DFT results

tetragonal Rb7Al3O8 (I-4m2, tetragonal)
functional: r²SCAN
unit cell volume: 762.8 Å³
number of atoms in the cell: 36
volume per atom: 21.19 Å³

orthorhombic AcHF4 (Cmcm, orthorhombic)
functional: r²SCAN
cell volume V (24 atoms): 384.7 Å³

monoclinic La7Pt5 (C2/m, monoclinic)
functional: r²SCAN
unit cell volume (Z = 2): 713.5 Å³
volume per atom: 29.73 Å³

tetragonal Mg7Au2In (I4/mmm, tetragonal)
functional: r²SCAN
unit cell volume (20 atoms): 434.4 Å³

rhombohedral Ge7S5SeTe (R3m, rhombohedral)
functional: GGA-PBEsol
remark: doubtful: it relaxed to a cell whose proportions differ from the given one's by over 8%
unit cell volume (hexagonal axes): 865.7 Å³
number of formula units Z: 3

TiWMoReS8 (Pmm2)
functional: PBE+D3(BJ)
unit cell volume: 207.7 Å³
number of atoms in the cell: 12

cubic Nb6GeSb (Pm-3, cubic)
functional: r²SCAN
unit cell volume (Z = 1): 142.0 Å³

tetragonal V2Mn (I4/mmm, tetragonal)
functional: mBEEF
unit-cell volume: 72.22 Å³
number of formula units Z: 2
volume per atom: 12.04 Å³

trigonal Mo3Co4Sn2 (P-3m1, trigonal)
functional: GGA-PBEsol
cell volume V (Z = 1): 125.8 Å³

orthorhombic Lu2AlSi2 (Immm, orthorhombic)
functional: MACE-MPA-0 (machine-learned potential)
cell volume V (10 atoms): 191.2 Å³

tetragonal Ag2CdI4 (I-42m, tetragonal)
functional: vdW-DF-cx
unit cell volume (Z = 2): 490.0 Å³

Sr3Zn2Ga4 (P-62m)
functional: r²SCAN
volume of the conventional unit cell (9 atoms): 227.0 Å³

tetragonal ordered Sc0.5Ga0.5N (P4/mmm, tetragonal)
functional: AM05
volume of the conventional unit cell: 41.79 Å³
number of atoms in the cell: 4

tetragonal ZnHg4Se5 (I-4m2, tetragonal)
functional: Stillinger-Weber (force field)
unit-cell volume: 539.5 Å³
number of formula units Z: 2
volume per atom: 26.98 Å³

LiAg6In (Fm-3m)
functional: r²SCAN
unit cell volume (Z = 4): 560.3 Å³
volume per atom: 17.51 Å³

tetragonal W2CoCu (P4/mmm, tetragonal)
functional: r²SCAN
conventional cell volume: 53.41 Å³
number of atoms in the cell: 4
volume per atom: 13.35 Å³

orthorhombic MgHgBeS3 (Imm2, orthorhombic)
functional: GGA-PBEsol
cell volume V: 243.0 Å³
number of formula units Z: 2

monoclinic SnGe3O8 (P2/m, monoclinic)
functional: r²SCAN+rVV10
unit cell volume: 118.9 Å³
number of formula units Z: 1

trigonal VMoN2 (P-3m1, trigonal)
functional: PET-OMat-S (machine-learned potential)
conventional cell volume: 37.57 Å³
number of formula units Z: 1
volume per atom: 9.392 Å³

orthorhombic LaCuAlGa2 (Fmm2, orthorhombic)
functional: r²SCAN
unit cell volume (Z = 4): 384.7 Å³

orthorhombic LiBePO4 (Pna2_1, orthorhombic)
functional: r²SCAN
unit cell volume: 278.9 Å³
number of formula units Z: 4

wurtzite InAs (P63mc)
functional: LDA
volume of the conventional unit cell (Z = 2): 109.0 Å³

rhombohedral La3NiGe5 (R32, rhombohedral)
functional: r²SCAN
volume of the unit cell (hexagonal axes): 611.8 Å³
number of atoms in the cell: 27
volume per atom: 22.66 Å³

hexagonal WRh3 (P6_3/mmc, hexagonal)
functional: PET-OMAD-S (machine-learned potential)
unit cell volume (8 atoms): 110.8 Å³